DFT results

Experimentally, unstrained Co2MnGa (L21, Fm-3m) has an ordered moment of 3 μB (for Mn). We ran vdW-DF-cx on Heusler Co2MnGa (biaxially strained by -1% in the (111) plane) and found that its DOS within ~0.2 eV of EF is 0.564 states/eV per atom, its average Fermi velocity is 1.859 10⁵ m/s, its spin polarization near EF is 75.92 % and its max. atomic spin moment ms is 2.666 μB.
When Mg4CuGa (space group I422) (at 4 GPa) is calculated with HSE, the DOS within ~0.2 eV of EF is 0.315 states/eV per atom.
When Ge2Ga2S5 (space group P-3m1, trigonal) is calculated with MS2, the DOS within ~0.2 eV of EF is 0.092 states/eV per atom.
When MnP-type molybdenum monoarsenide (biaxially strained by +2% in the (001) plane) is calculated with DFT-LDA, the DOS within ~0.2 eV of EF is 0.616 states/eV per atom.